GW (G0W0 from PBEsol) predicts that lithium zirconium nitride (space group P$\bar{3}$m1, #164) (uniaxial strain ε = +1% along [11$\bar{2}$0]) has a theoretical electronic band gap of 2.65 eV. r2SCAN+D3(BJ) predicts that HgGa2Se4 (space group I-4) (on the lattice of HgGa2S4) has a theoretical electronic band gap of 1.68 eV. Experimentally, unstrained HgGa2Se4 (defect chalcopyrite, I-4) has a band gap of 1.95 eV (298 K).